## Ag3BO3 (silver orthoborate) (R32)
r²SCAN results
cell volume (hexagonal axes, 21 atoms): 280.6 Å³

## La2ZnZr3O10 (I-4m2)
GGA-PBE results
cell volume: 463.3 Å³
number of formula units Z: 2

## La4Ni2ThTe8 (I-4)
r2SCAN+rVV10 results
cell volume (30 atoms): 897.0 Å³

## FeTeS (P2/m)
GGA-PBEsol results
cell volume: 103.6 Å³
number of formula units Z: 2

## Hf2TaNbGe2 (P-4m2)
GGA-PBEsol results
cell volume (6 atoms): 107.2 Å³
volume per atom: 17.87 Å³

## Sc2HfTiIr4 (Immm)
r²SCAN results
cell volume: 261.8 Å³
number of formula units Z: 2

## TiTa2Ge6 (C222)
SevenNet-0 (machine-learned potential) results
cell volume (18 atoms): 293.4 Å³
volume per atom: 16.30 Å³

## Na2Cr2O7 (sodium dichromate) (P-3)
r2SCAN+rVV10 results
cell volume: 264.9 Å³
number of atoms in the cell: 22